First-principles data

melt-quenched amorphous Mo40Al23Y20Zr17 (at.%) by r²SCAN (remark: a learned potential made the glass; this method failed its lab check) → total thermal conductivity (100 K) 1.76 W/(m K), total thermal conductivity (150 K) 2.51 W/(m K), total thermal conductivity (200 K) 3.22 W/(m K), total thermal conductivity (250 K) 3.93 W/(m K), total thermal conductivity (400 K) 6.05 W/(m K), total thermal conductivity (500 K) 7.46 W/(m K)
amorphous W59Mo31B10 by r²SCAN (remark: a learned potential made the glass; some cells are partly ordered; this method failed its lab check) → total thermal conductivity (600 K) 11.6 W/(m K)